Calculated properties

compound; space group; method; unit-cell volume (8 atoms) [Å³]
magnesium zirconium gold germanide Mg2ZrAu4Ge; #123; PBEsol; 143.8